At the r2SCAN level, Ca4AgSnN2 (Amm2) shows an elastic stiffness constant C11 of 122 GPa, an elastic stiffness constant C12 of 20.8 GPa, an elastic stiffness constant C13 of 31.7 GPa, an elastic stiffness constant C22 of 111 GPa, an elastic stiffness constant C23 of 28.6 GPa and an elastic stiffness constant C33 of 78.5 GPa.